LiTbCr2O8 in #118 by DFT-r2SCAN → cell volume per atom 14.6 Å^3/atom